VLi2O2Cl (C2/m, No. 12) by r²SCAN+U → total magnetic moment per atom 0.00 μB/atom
PtCo8 (I4/mmm, No. 139) by DFT-PBEsol → total magnetic moment per atom 1.50 μB/atom
WGeAs (C2/m, No. 12) by DFT-PBEsol → total magnetic moment per atom 0.00 μB/atom
InRuO4 (P2_1/c, No. 14) by DFT (LDA) → total magnetic moment per atom 0.10 μB/atom
WHfPa (P3m1, No. 156) by DFT (r2SCAN) → total magnetic moment per atom 0.00 μB/atom
Nb6AlSn (Pm-3) by DFT (r2SCAN) → total magnetic moment per atom 0.17 μB/atom
Co2OF3 (Imma, No. 74) by r²SCAN+U → total magnetic moment per atom 0.17 μB/atom
Mn2LuO6 (P-31m, No. 162) by DFT (r2SCAN) → total magnetic moment per atom 0.56 μB/atom
Ti4Sc3Mn5O16 (P2, No. 3) by DFT (r2SCAN) → total magnetic moment per atom 0.43 μB/atom
VFe3O7 (R3m, No. 160) by r²SCAN+U → total magnetic moment per atom 0.00 μB/atom
MoLiRb2F6 (Fm-3m, No. 225), in the K2LiMoF6 lattice by DFT-PBEsol → total magnetic moment per atom 0.30 μB/atom
PbYDy2B (P4/mmm, No. 123) by DFT (r2SCAN) (remark: 4f moments left out) → total magnetic moment per atom 0.00 μB/atom
Au3Mo2Ti3C4 (P-3m1, No. 164) by DFT (r2SCAN) → total magnetic moment per atom 0.00 μB/atom
CoYC (Pmmm, No. 47) by DFT (r2SCAN) → total magnetic moment per atom 0.00 μB/atom
ULuCsS5 (Cmcm, No. 63) by r²SCAN+rVV10 → total magnetic moment per atom 0.00 μB/atom
LiHf2O6B (Pc, No. 7) by DFT (r2SCAN) → total magnetic moment per atom 0.00 μB/atom